With r²SCAN, we obtain for Zn3Cu2NiSc3 (space group #189) a colour CIELAB (L*) of 82, a colour CIELAB (a*) of -7, a colour CIELAB (b*) of 7 and a colour CIELAB (C*) of 10.